Calculated properties

ErAgPb [#189]
functional: r²SCAN
remark: 4f levels left out
E_above_hull: 23 meV/atom
total DOS at the Fermi energy: 0.13 per eV per atom
bare Sommerfeld coefficient: 0.90 mJ/(mol K²)
crystallographic density Dx: 11.13 g/cc
spin-orbit-corrected formation energy per atom: -0.465 eV/atom

Rh3Zn2Sn [#164]
functional: r²SCAN
E_above_hull: 0.0 meV/atom
cohesive energy Ec: 4.30 eV/atom
total DOS at the Fermi energy: 0.23 per eV per atom
bare Sommerfeld coefficient: 3.24 mJ/(mol K²)
crystallographic density Dx: 10.73 g/cc
spin-orbit-corrected formation energy per atom: -0.540 eV/atom

Ba3Pd4Al4 [#71]
functional: r²SCAN
E_above_hull: 94 meV/atom
cohesive energy Ec: 3.95 eV/atom
total DOS at the Fermi energy: 0.34 per eV per atom
bare Sommerfeld coefficient: 8.8 mJ/(mol K²)
crystallographic density Dx: 6.28 g/cc

CaTi2Rh3 [#123]
functional: r²SCAN
E_above_hull: 0.0 meV/atom
cohesive energy Ec: 5.37 eV/atom
total DOS at the Fermi energy: 0.63 per eV per atom
bare Sommerfeld coefficient: 8.88 mJ/(mol K²)
crystallographic density Dx: 7.43 g/cc

Ag2In [#63]
functional: r²SCAN
E_above_hull: 5 meV/atom
cohesive energy Ec: 2.76 eV/atom
total DOS at the Fermi energy: 0.27 per eV per atom
bare Sommerfeld coefficient: 1.89 mJ/(mol K²)
crystallographic density Dx: 9.67 g/cc

Sc3Cu6Ga5 [#71]
functional: r²SCAN
E_above_hull: 3 meV/atom
cohesive energy Ec: 3.97 eV/atom
total DOS at the Fermi energy: 0.48 per eV per atom
bare Sommerfeld coefficient: 15.8 mJ/(mol K²)
crystallographic density Dx: 6.79 g/cc

Zr5FeBi2 [#55]
functional: r²SCAN
E_above_hull: 90 meV/atom
cohesive energy Ec: 4.98 eV/atom
total DOS at the Fermi energy: 0.59 per eV per atom
bare Sommerfeld coefficient: 11.12 mJ/(mol K²)
crystallographic density Dx: 8.54 g/cc
spin-orbit-corrected formation energy per atom: -0.247 eV/atom

Sc6RuIn5 [Cmmm]
functional: r²SCAN
E_above_hull: 50 meV/atom
cohesive energy Ec: 4.08 eV/atom
total DOS at the Fermi energy: 0.43 per eV per atom
bare Sommerfeld coefficient: 12.2 mJ/(mol K²)
crystallographic density Dx: 6.18 g/cc

La3As2 [P-3m1]
functional: r²SCAN+rVV10
E_above_hull: 79 meV/atom
cohesive energy Ec: 5.15 eV/atom
total DOS at the Fermi energy: 0.48 per eV per atom
bare Sommerfeld coefficient: 5.70 mJ/(mol K²)
crystallographic density Dx: 5.62 g/cc

Co2ZnGe [#123]
functional: r²SCAN
E_above_hull: 88 meV/atom
cohesive energy Ec: 3.69 eV/atom
total DOS at the Fermi energy: 0.33 per eV per atom
bare Sommerfeld coefficient: 3.12 mJ/(mol K²)
crystallographic density Dx: 9.13 g/cc

Ta4Cr2C3P3 [#15]
functional: r²SCAN
E_above_hull: 74 meV/atom
cohesive energy Ec: 6.61 eV/atom
total DOS at the Fermi energy: 0.32 per eV per atom
bare Sommerfeld coefficient: 9.1 mJ/(mol K²)
crystallographic density Dx: 10.34 g/cc
spin-orbit-corrected formation energy per atom: -0.628 eV/atom

SrPdGa11 [C2/m]
functional: r²SCAN
E_above_hull: 132 meV/atom
cohesive energy Ec: 3.02 eV/atom
total DOS at the Fermi energy: 0.30 per eV per atom
bare Sommerfeld coefficient: 9.1 mJ/(mol K²)
crystallographic density Dx: 6.54 g/cc

CoNb2S4 [#58]
functional: r²SCAN
E_above_hull: 0.0 meV/atom
cohesive energy Ec: 5.35 eV/atom
total DOS at the Fermi energy: 0.19 per eV per atom
bare Sommerfeld coefficient: 3.15 mJ/(mol K²)
crystallographic density Dx: 5.30 g/cc

LaYMg2 [#123]
functional: r²SCAN
E_above_hull: 11 meV/atom
cohesive energy Ec: 2.98 eV/atom
total DOS at the Fermi energy: 1.13 per eV per atom
bare Sommerfeld coefficient: 10.68 mJ/(mol K²)
crystallographic density Dx: 3.88 g/cc

Ti3WIr2 [#123]
functional: r²SCAN
E_above_hull: 57 meV/atom
cohesive energy Ec: 6.72 eV/atom
total DOS at the Fermi energy: 0.59 per eV per atom
bare Sommerfeld coefficient: 8.40 mJ/(mol K²)
crystallographic density Dx: 13 g/cc
spin-orbit-corrected formation energy per atom: -0.670 eV/atom

Rh6Sn5B2 [#189]
functional: r²SCAN
E_above_hull: 0.0 meV/atom
cohesive energy Ec: 5.19 eV/atom
total DOS at the Fermi energy: 0.25 per eV per atom
bare Sommerfeld coefficient: 7.7 mJ/(mol K²)
crystallographic density Dx: 9.71 g/cc
spin-orbit-corrected formation energy per atom: -0.465 eV/atom

La2FeNiSi4 [#38]
functional: r²SCAN
E_above_hull: 38 meV/atom
cohesive energy Ec: 5.17 eV/atom
total DOS at the Fermi energy: 0.54 per eV per atom
bare Sommerfeld coefficient: 10.24 mJ/(mol K²)
crystallographic density Dx: 5.72 g/cc

Ca2RhCu2 [#71]
functional: r²SCAN
E_above_hull: 30 meV/atom
cohesive energy Ec: 3.73 eV/atom
total DOS at the Fermi energy: 0.43 per eV per atom
bare Sommerfeld coefficient: 5.10 mJ/(mol K²)
crystallographic density Dx: 5.29 g/cc

LaFeNi2 [#194]
functional: r²SCAN
E_above_hull: 43 meV/atom
cohesive energy Ec: 4.64 eV/atom
total DOS at the Fermi energy: 0.73 per eV per atom
bare Sommerfeld coefficient: 6.92 mJ/(mol K²)
crystallographic density Dx: 7.25 g/cc

HgCdTeS [R3m]
functional: r²SCAN+rVV10
E_above_hull: 85 meV/atom
cohesive energy Ec: 2.30 eV/atom
total DOS at the Fermi energy: 0.006 per eV per atom
bare Sommerfeld coefficient: 0.056 mJ/(mol K²)
crystallographic density Dx: 6.60 g/cc
spin-orbit-corrected formation energy per atom: -0.398 eV/atom

CoPtRuO6 [#163]
functional: r²SCAN+U
E_above_hull: 88 meV/atom
total DOS at the Fermi energy: 0.48 per eV per atom
bare Sommerfeld coefficient: 10.26 mJ/(mol K²)
crystallographic density Dx: 7.80 g/cc
spin-orbit-corrected formation energy per atom: -0.956 eV/atom

Tl3MnSe4 [#217]
functional: r²SCAN+rVV10
E_above_hull: 111 meV/atom
cohesive energy Ec: 3.08 eV/atom
total DOS at the Fermi energy: 0.21 per eV per atom
bare Sommerfeld coefficient: 4.00 mJ/(mol K²)
crystallographic density Dx: 7.28 g/cc
spin-orbit-corrected formation energy per atom: -0.364 eV/atom

Ag2AlCl6 [#15]
functional: r²SCAN+rVV10
E_above_hull: 12 meV/atom
cohesive energy Ec: 3.16 eV/atom
total DOS at the Fermi energy: 0.34 per eV per atom
bare Sommerfeld coefficient: 7.11 mJ/(mol K²)
crystallographic density Dx: 3.53 g/cc

Y11Co4Zn9 [#65]
functional: r²SCAN
E_above_hull: 42 meV/atom
cohesive energy Ec: 3.51 eV/atom
total DOS at the Fermi energy: 0.56 per eV per atom
bare Sommerfeld coefficient: 31.9 mJ/(mol K²)
crystallographic density Dx: 5.90 g/cc

ScMg2Pd2Zn2 [#12]
functional: r²SCAN
E_above_hull: 70 meV/atom
cohesive energy Ec: 3.17 eV/atom
total DOS at the Fermi energy: 0.39 per eV per atom
bare Sommerfeld coefficient: 6.51 mJ/(mol K²)
crystallographic density Dx: 6.23 g/cc

Zr4VZn3 [#123]
functional: r²SCAN
E_above_hull: 0.0 meV/atom
cohesive energy Ec: 4.23 eV/atom
total DOS at the Fermi energy: 0.30 per eV per atom
bare Sommerfeld coefficient: 5.68 mJ/(mol K²)
crystallographic density Dx: 6.80 g/cc

Ag3AuTe2 [#2]
functional: r²SCAN+rVV10
E_above_hull: 14 meV/atom
cohesive energy Ec: 3.12 eV/atom
total DOS at the Fermi energy: 0.19 per eV per atom
bare Sommerfeld coefficient: 2.64 mJ/(mol K²)
crystallographic density Dx: 9.24 g/cc
spin-orbit-corrected formation energy per atom: -0.059 eV/atom
measured: Ag3AuTe2 (petzite, I4132): density = 8.92 g/cm³

MoCoAs2 [P63/mmc]
functional: r²SCAN
E_above_hull: 11 meV/atom
cohesive energy Ec: 4.28 eV/atom
total DOS at the Fermi energy: 0.39 per eV per atom
bare Sommerfeld coefficient: 3.72 mJ/(mol K²)
crystallographic density Dx: 8.52 g/cc

Sr2Cu4SnSb3 [#115]
functional: r²SCAN
E_above_hull: 14 meV/atom
cohesive energy Ec: 3.50 eV/atom
total DOS at the Fermi energy: 0.33 per eV per atom
bare Sommerfeld coefficient: 7.8 mJ/(mol K²)
crystallographic density Dx: 6.81 g/cc
spin-orbit-corrected formation energy per atom: -0.492 eV/atom

Th3NH5 [#15]
functional: r²SCAN
E_above_hull: 9 meV/atom
cohesive energy Ec: 4.66 eV/atom
total DOS at the Fermi energy: 0.27 per eV per atom
bare Sommerfeld coefficient: 5.85 mJ/(mol K²)
crystallographic density Dx: 9.27 g/cc
spin-orbit-corrected formation energy per atom: -0.855 eV/atom

LaPd5Al2 [Immm]
functional: r²SCAN
E_above_hull: 97 meV/atom
cohesive energy Ec: 4.76 eV/atom
total DOS at the Fermi energy: 0.48 per eV per atom
bare Sommerfeld coefficient: 9.04 mJ/(mol K²)
crystallographic density Dx: 8.54 g/cc

Ba8CuIn2 [#12]
functional: r²SCAN
E_above_hull: 38 meV/atom
cohesive energy Ec: 2.50 eV/atom
total DOS at the Fermi energy: 0.66 per eV per atom
bare Sommerfeld coefficient: 17.1 mJ/(mol K²)
crystallographic density Dx: 4.66 g/cc